{"compound": "NbPdCu", "space_group": "P6̄m2, #187", "method": "DFT-r2SCAN", "density of states at the Fermi level [per eV per atom]": 0.78}
{"compound": "Fe3Co3Pt2Ni2", "space_group": "P4mm", "method": "DFT-PBEsol", "cell parameter a [Å]": 2.779, "unit-cell parameter c [Å]": 15.17, "volumetric mass density [g/cc]": 12.07, "avg. NN distance rNN [Å]": 2.451}